AlIn2NAs2 (I-4m2, no. 119) by r²SCAN -> lowest optical phonon frequency at Γ (imaginary shown as negative) 72.40 cm-1
ScGdBa3S6 (R-3c, no. 167) by r²SCAN+rVV10 -> density-of-states mass of conduction electrons 3.4 mₑ, CB effective density of states at 300 K 1.6e+20 per cm³, separation between the lowest conduction band and the next one of the same spin 0.34 eV, energy offset to the CBM of the other spin channel 0.20 eV, effective mass of holes 2.4 mₑ, density of states effective mass of holes 2.2 mₑ
UCd2O5 (C2/c, no. 15), temperature: 300 K by r²SCAN -> phononic part of the thermal conductivity for heat flow along the crystallographic a axis 1.7 W m-1 K-1, b-axis lattice thermal conductivity 1.4 W m-1 K-1, lattice thermal conductivity along [001] 1.2 W m-1 K-1
FeCo3 (P4/mmm) by r²SCAN -> (s11 + s12) at T = 0 K 3.55 1/TPa, s13(0 K) -1.90 1/TPa, s33(0 K) 5.51 1/TPa
Al2Pt4La3 (C2/m, no. 12) by r²SCAN -> modulus of elasticity in shear 15.8 GPa, Young modulus 44.8 GPa, Poisson ratio 0.42, ρ 10.3 g cm⁻³, incompressibility K 92.1 GPa, Ranganathan–Ostoja-Starzewski anisotropy index 3.0
lanthanum nickel borocarbide (I4/mmm, no. 139), neutral lanthanum vacancy, at the La-rich extreme by r²SCAN -> ΔEf without atomic relaxation 4.71 eV, ΔM_net 0.0 μ_B
Sn3AuBa (I4mm, no. 107) by r²SCAN -> elastic stiffness C11 81.4 GPa, elastic stiffness C12 46.7 GPa, elastic stiffness C13 40.1 GPa, elastic stiffness C33 87.2 GPa, elastic stiffness C44 27.2 GPa, elastic stiffness C66 21.1 GPa
Mg2NiO4 (Imma), at 600 K by r²SCAN+U -> phononic part of the thermal conductivity for heat flow along the crystallographic a axis 17 W m-1 K-1, b-axis lattice thermal conductivity 12 W m-1 K-1, lattice thermal conductivity along [001] 12 W m-1 K-1